First-principles data

We ran DFT-r2SCAN on Co2Al3 (I4/mmm) and found that its transport spin polarization (negative if minority spins dominate) is 0.00 %, its minimum plasma energy ħω_p over all directions is 1.48 eV, its plasma frequency maximized over polarization directions is 4.43 eV, its ρ × λ is 20.5 10⁻¹⁶ Ω m², its resistivity × electron MFP, best axis is 15.1 10⁻¹⁶ Ω m² and its ρλ along the worst axis is 75.3 10⁻¹⁶ Ω m².

When Pd4GaSn (Pmn21) is calculated with DFT-r2SCAN, the transport spin polarization (negative if minority spins dominate) is 0.00 %, the minimum plasma energy ħω_p over all directions is 3.27 eV, the plasma frequency maximized over polarization directions is 4.59 eV, the ρ × λ is 22.7 10⁻¹⁶ Ω m², the resistivity × electron MFP, best axis is 16.5 10⁻¹⁶ Ω m² and the ρλ along the worst axis is 29.0 10⁻¹⁶ Ω m².